Computed values

With derived from the RPA on the volume (on r2SCAN's orbitals), we obtain for TlSe-type TlInS2 a density (RPA) of 6.30 g/cm^3.